First-principles data

Calculations on the (10-11) face of NiAs-type TiAs in P63/mmc (outermost layer half a plane of Ti, subsurface As) with r²SCAN yield a tensile surface stress averaged over directions of -0.2 N/m.
Calculations on the (001) surface of TiNb5Ir2 in P-4m2 (ending in half a plane of Ti over Nb2Ir) with r²SCAN yield a tensile surface stress averaged over directions of 2.8 N/m.